Simulation summary

r2SCAN+rVV10 gives AcCsGeS4 (P2_1/m) a mean Bader basin volume (Cs) of 38.6 Å³, a mean Bader basin volume (Ac) of 24.4 Å³, a mean Bader basin volume (Ge) of 12.3 Å³ and a mean Bader basin volume (S) of 32.7 Å³.